r2SCAN+rVV10 with dielectric-dependent hybrid r2SCAN band edges predicts that I-42d AgInSe2(110) on I-42d AgInS2(110), fit 2 (remark: not checked against measurements) has a valence-band edge of AgInSe$_{2}$ above that of AgInS$_{2}$ of 0.57 eV and a conduction-band edge of AgInSe$_{2}$ above that of AgInS$_{2}$ of -0.15 eV. r2SCAN+rVV10 with dielectric-dependent hybrid r2SCAN band edges predicts that a film of tetragonal InGaAs$_{2}$(001) [zincblende (100)] on cubic copper(I) iodide (100), lattice match 2 (remark: not checked against measurements) has a valence-band edge of InGaAs$_{2}$ above that of CuI of 0.00 eV and a conduction-band edge of InGaAs$_{2}$ above that of CuI of -2.35 eV. r2SCAN+rVV10 with HSE06 band edges gives a film of tetragonal AlInP$_{2}$(100) [zincblende (110)] on cubic strontium selenide (100) a valence-band edge of AlInP$_{2}$ above that of SrSe of 0.43 eV and a conduction-band edge of AlInP$_{2}$ above that of SrSe of -0.33 eV. r2SCAN+rVV10 with HSE06 band edges gives R3c Ag3AsSe3(11-20) on P42/mnm GeO2(110) a valence-band edge of Ag$_{3}$AsSe$_{3}$ above that of GeO$_{2}$ of 3.38 eV and a conduction-band edge of Ag$_{3}$AsSe$_{3}$ above that of GeO$_{2}$ of 0.97 eV. r2SCAN+rVV10 with HSE06 band edges predicts that a film of tetragonal silver aluminum sulfide (110) on zircon-type hafnium silicate (101) has a valence-band edge of AgAlS$_{2}$ above that of HfSiO$_{4}$ of 2.25 eV and a conduction-band edge of AgAlS$_{2}$ above that of HfSiO$_{4}$ of -1.85 eV. r2SCAN+rVV10 with HSE06 band edges predicts that a film of cubic lithium sulfide (111) on cubic indium phosphide (111)A, lattice match 3 has a valence-band edge of Li$_{2}$S above that of InP of -1.67 eV and a conduction-band edge of Li$_{2}$S above that of InP of 1.27 eV. r2SCAN+rVV10 with HSE06 band edges gives a film of hexagonal molybdenum diselenide (0001) on tetragonal scandium phosphate (100) a valence-band edge of MoSe$_{2}$ above that of ScPO$_{4}$ of 3.59 eV and a conduction-band edge of MoSe$_{2}$ above that of ScPO$_{4}$ of -1.72 eV. r2SCAN+rVV10 with HSE06 band edges predicts that a film of orthorhombic ScAlN$_{2}$(100) [wurtzite (11-20)] on chalcopyrite silver indium telluride (110) has a valence-band edge of ScAlN$_{2}$ above that of AgInTe$_{2}$ of -0.705 eV and a conduction-band edge of ScAlN$_{2}$ above that of AgInTe$_{2}$ of 2.71 eV.